DFT results

At the vdW-DF-cx level, InCo2Sb (P-6m2) shows a conventional cell volume (Z = 1) of 67.85 Å³ and a volume per atom of 16.96 Å³.
At the r2SCAN level, LaYTaNbO8 (C2) shows a unit cell volume of 313.5 Å³ and a number of formula units Z of 2.
According to HSE06, Ni2AuIn (P4/mmm) has a cell volume V (Z = 1) of 57.52 Å³.
According to r2SCAN, Cs10Mg7Zn3As10 (C222) has a cell volume of 1814 Å³ and a number of atoms in the cell of 60.
At the r2SCAN level, ZrNTe (R-3m) shows a conventional cell volume (hexagonal axes, 18 atoms) of 384.7 Å³.
At the PBEsol level, W2ZnC (R-3m) shows a conventional cell volume (hexagonal axes) of 154.1 Å³, a number of atoms in the cell of 12 and a volume per atom of 12.84 Å³.
According to r²SCAN+rVV10, IrB2 (I4/mmm) has a cell volume V of 55.98 Å³, a number of formula units Z of 2 and a volume per atom of 9.330 Å³.
According to r2SCAN, hexagonal antiperovskite Ba3SbN (P63/mmc) has a unit cell volume of 333.9 Å³ and a number of atoms in the cell of 10.